crystal & symmetry & case & functional & remark & result & experimental value \\
\hline
tetragonal sodium thiophosphate & - & - & B3LYP & - & lattice constant a 7.077 Å; lattice constant c 7.234 Å & a = 6.952, c = 7.076 Å (tetragonal) \\
NSSc2 & P63/mmc & - & DFT-r2SCAN & - & plasma frequency 3.83 eV; rms Fermi velocity 4.39 ×10⁵ m/s; resistivity times mean free path 15.2 ×10⁻¹⁶ Ω m²; lowest plasma frequency 1.54 eV; highest plasma frequency 4.56 eV; resistivity times mean free path along best axis 10.8 ×10⁻¹⁶ Ω m² & - \\
Fe3Ga/HfO2 gate stack & - & - & r2SCAN with HSE06 band edges & a learned potential made the glass; doubtful & hole barrier 3.771 eV & - \\
Cl2HfS2 & C2/m & sheet, 1-layer & rev-vdW-DF2 & - & cleavage energy 0.2 J/m2 & - \\